Sc$_4$Bi$_2$PSe (P4/mmm, #123) by MS-PBEl → unit-cell volume 189.9 Å³, number of formula units Z 1
Lu$_2$SeF$_4$ (R$\bar{3}$m, #166) by r²SCANh → unit-cell volume (hexagonal axes) 285.6 Å³, number of atoms in the cell 21, volume per atom 13.60 Å³
Ti$_2$SiC MAX phase by r²SCAN+rVV10 → unit-cell volume (Z = 2) 102.3 Å³, volume per atom 12.79 Å³
potassium yttrium niobium bromide (KYNb$_6$Br$_{18}$) (R3, #146) by r²SCAN+rVV10 → unit-cell volume (hexagonal axes) 2192 Å³, number of atoms in the cell 78
Ga (Fmmm, #69) by PBE+D3(BJ) → unit-cell volume (8 atoms) 148.7 Å³
GeSiC2 (P3m1) by DFT (PBE) → unit-cell volume (8 atoms) 90.66 Å³
ordered Hf$_{0.5}$Ti$_{0.5}$Ni$_2$Si$_2$ (Cmmm, #65) by r2SCAN meta-GGA → unit-cell volume 261.2 Å³, number of atoms in the cell 20
copper bismuth telluride (Cu$_3$BiTe$_4$) (P$\bar{4}$3m, #215) by SOGGA → unit-cell volume (Z = 1) 220.0 Å³, volume per atom 27.50 Å³
ScHf$_2$NbMo$_2$C$_6$ (R$\bar{3}$m, #166) by r2SCAN meta-GGA → unit-cell volume (hexagonal axes, 36 atoms) 409.3 Å³
dysprosium manganese silicide (DyMn$_8$Si) (Cmcm, #63) by r2SCAN meta-GGA → unit-cell volume (Z = 4) 646.8 Å³
iridium nickel palladium silicide (Ir$_4$NiPd$_3$Si$_4$) (I$\bar{4}$2m, #121) by DFT (PBEsol) → unit-cell volume (24 atoms) 326.1 Å³, volume per atom 13.59 Å³
CmCuZnP$_2$ (P3m1, #156) by r2SCAN meta-GGA → unit-cell volume 90.70 Å³, number of atoms in the cell 5, volume per atom 18.14 Å³
2H-CdI$_2$ (P$\bar{3}$m1, #164) by r²SCAN+rVV10 → unit-cell volume 107.7 Å³, number of atoms in the cell 3
intermetallic TaAuGa$_2$ (P4/mmm, #123) by TM → unit-cell volume (Z = 1) 63.81 Å³
mercury lead oxide (HgPbO$_3$) (R$\bar{3}$c, #167) by revPBE → unit-cell volume (hexagonal axes) 453.9 Å³, number of atoms in the cell 30, volume per atom 15.13 Å³
intermetallic Fe$_2$Ni (Cmcm, #63) by r2SCAN meta-GGA → unit-cell volume 138.8 Å³, number of atoms in the cell 12
silver mercury oxide (Ag$_5$Hg$_2$O$_6$) (C2/m, #12) by r2SCAN meta-GGA → unit-cell volume (Z = 2) 487.8 Å³
intermetallic Ti$_3$Li (P4/mmm, #123) by DFT (PBEsol) → unit-cell volume (4 atoms) 69.64 Å³
V3Se3S (Cm) by DFT (PBEsol) (remark: doubtful: it relaxed to a cell whose proportions differ from the given one's by over 8%) → unit-cell volume 231.0 Å³, number of atoms in the cell 14, volume per atom 16.50 Å³
W$_3$GeSi$_5$ (I4mm, #107) by r2SCAN meta-GGA → unit-cell volume 246.4 Å³, number of atoms in the cell 18
calcium zirconium tin oxide (Ca$_2$ZrSnO$_6$) (Fm$\bar{3}$m, #225) by MACE-MPA-0 (machine-learned potential) → unit-cell volume 557.2 Å³, number of formula units Z 4
yttrium manganese oxide (Y$_2$Mn$_2$O$_5$) (Cm, #8) by r²SCAN+U → unit-cell volume (18 atoms) 255.6 Å³
intermetallic NiSc (Pm$\bar{3}$m, #221) by PET-OMAD-S (machine-learned potential) → unit-cell volume (Z = 1) 30.40 Å³, volume per atom 15.20 Å³
SrCaIr2Fe2Si4 (C222) by r2SCAN meta-GGA → unit-cell volume 332.5 Å³, number of formula units Z 2, volume per atom 16.62 Å³